Calculated properties

alpha-PbO2-type SnO2 (No. 60) by PBEsol => conventional cell volume (Z = 4) 143.2 Å³
Hf-Ta-Re compound HfTaRe (No. 74) by PBE => conventional cell volume (12 atoms) 224.4 Å³
Sc3LaB (scandium lanthanum boride) (No. 221) by RPBE => conventional cell volume 119.5 Å³, number of atoms in the cell 5
TiSi (titanium silicide) (No. 65) by optB88-vdW => conventional cell volume 58.85 Å³, number of formula units Z 2
Pt2Te3 (platinum telluride) (No. 166) by r2SCAN+rVV10 => conventional cell volume (hexagonal axes) 720.0 Å³, number of atoms in the cell 30
IrSbTe (Pca21) by PBEsol => conventional cell volume (12 atoms) 262.5 Å³
KNaZr2O6 (potassium sodium zirconium oxide) (No. 8) by LDA => conventional cell volume 269.2 Å³, number of atoms in the cell 20
Mo-Al compound Mo2Al3 (No. 43) by PBEsol => conventional cell volume (Z = 8) 593.2 Å³
Ti-Ru-Al compound Ti4Ru3Al (No. 47) by r2SCAN => conventional cell volume (8 atoms) 117.8 Å³, volume per atom 14.73 Å³
ZnSnTe3 (zinc tin telluride) (No. 160) by PBEsol => conventional cell volume (hexagonal axes, 15 atoms) 406.3 Å³
Sr-Pt compound Sr3Pt2 (No. 148) by r2SCAN => conventional cell volume (hexagonal axes, 45 atoms) 1339 Å³, volume per atom 29.75 Å³
Ca3Zr2O7 (Cmcm) by r2SCAN => conventional cell volume (Z = 4) 655.2 Å³, volume per atom 13.65 Å³
Hg4Se2STe (No. 6) by HISS => conventional cell volume 234.6 Å³, number of formula units Z 1
B1 CsBr by r2SCAN+rVV10 => conventional cell volume (Z = 4) 376.7 Å³, volume per atom 47.09 Å³
Rh-Pt-Zn-Cd compound Rh3Pt6ZnCd2 (No. 12) by vdW-DF2 => conventional cell volume 413.7 Å³, number of formula units Z 2
Ta-W-Mo compound Ta3W3Mo2 (No. 35) by HSE06 => conventional cell volume (16 atoms) 262.9 Å³